First-principles data

Sr2Ag3In in Cm by DFT-PBEsol => unit cell volume 306.4 Å³, number of atoms in the cell 12, volume per atom 25.53 Å³
TaW in Pm-3m by EAM (force field) => unit cell volume (Z = 1) 33.54 Å³
MnFe3Co3Pt in P4mm by PET-OMat-S (machine-learned potential) (remark: not the ground state) => unit cell volume (8 atoms) 97.58 Å³
Sc2SbBi in P63/mmc by r²SCAN+SOC => unit cell volume (8 atoms) 211.6 Å³, volume per atom 26.45 Å³
Ni2Co3 in I4/mmm by PET-OMat-S (machine-learned potential) => unit cell volume (10 atoms) 109.9 Å³
rutile chromium dioxide by DFT-r2SCAN => unit cell volume 56.97 Å³, number of atoms in the cell 6
C24H32FeN2O10 in P-1 by r²SCAN+rVV10 => unit cell volume 607.9 Å³, number of formula units Z 1
AuInTe2 in P-1 by r²SCAN+rVV10 => unit cell volume 254.6 Å³, number of atoms in the cell 8
VMnFe5Co in C2/m by DFT-r2SCAN => unit cell volume (16 atoms) 190.2 Å³
PbGe5 in Cm by MACE-MPA-0 (machine-learned potential) => unit cell volume 313.5 Å³, number of formula units Z 2, volume per atom 26.12 Å³
Zn4Se3Te in Cm by PBEsol+D3 => unit cell volume 369.2 Å³, number of formula units Z 2
Ca(AsF6)2 (calcium hexafluoroarsenate) in P-4m2 by HSE06+D3 => unit cell volume 215.4 Å³, number of atoms in the cell 15
Ni3Pd11Sb2 in C2/m by DFT-r2SCAN => unit cell volume (Z = 2) 473.6 Å³, volume per atom 14.80 Å³
NiCu5 in P-3m1 by MACE-MPA-0 (machine-learned potential) => unit cell volume (Z = 1) 70.86 Å³
RuCu3Al6 in P3m1 by DFT-HSE06 => unit cell volume 150.1 Å³, number of formula units Z 1
Ti5Si2C3 in R-3m by DFT-r2SCAN => unit cell volume (hexagonal axes, Z = 3) 370.5 Å³
Ag3Co2F7 in C2 by r²SCAN+U => unit cell volume 321.1 Å³, number of atoms in the cell 24, volume per atom 13.38 Å³
ZnCdGa4O8 in F-43m by MACE-MPA-0 (machine-learned potential) => unit cell volume 635.9 Å³, number of atoms in the cell 56, volume per atom 11.35 Å³
Cs2ZrF6 in P-3m1 by r²SCAN0 => unit cell volume 175.0 Å³, number of atoms in the cell 9, volume per atom 19.45 Å³
CuH in P63mc by r²SCAN+rVV10 => unit cell volume 31.08 Å³, number of formula units Z 2
HfTaMn2 in I41/amd by DFT-PBEsol => unit cell volume 461.6 Å³, number of atoms in the cell 32
Ti3Ag7Ga2 in P4/mmm by r²SCAN+rVV10 => unit cell volume 196.0 Å³, number of atoms in the cell 12, volume per atom 16.33 Å³
Ta4Os3Ru in C2 by DFT-PBEsol => unit cell volume 252.6 Å³, number of atoms in the cell 16, volume per atom 15.79 Å³
MnFeGa in P63/mmc by DFT-r2SCAN => unit cell volume 79.92 Å³, number of atoms in the cell 6, volume per atom 13.32 Å³
Mg3Ag in Fm-3m by DFT-r2SCAN => unit cell volume 313.3 Å³, number of atoms in the cell 16
KBaBN2 in Cmcm by DFT-PBE => unit cell volume 385.6 Å³, number of atoms in the cell 20
CsKO in P4/nmm by DFT-r2SCAN => unit cell volume 146.2 Å³, number of atoms in the cell 6
α-bismuth by DFT-r2SCAN => unit cell volume (hexagonal axes, 6 atoms) 219.7 Å³, volume per atom 36.62 Å³
ScHf4Ir3Pt2Sn2Bi2Te in Cm by DFT-r2SCAN => unit cell volume (Z = 2) 647.4 Å³
bronze-phase titanium dioxide by PET-MAD-S 1.6 (machine-learned potential) => unit cell volume (24 atoms) 285.0 Å³
KPt2B2 in I4/mmm by DFT-PBE => unit cell volume (Z = 2) 195.5 Å³, volume per atom 19.55 Å³
LaW2Ge2C in P4/mmm by DFT-r2SCAN => unit cell volume (6 atoms) 101.9 Å³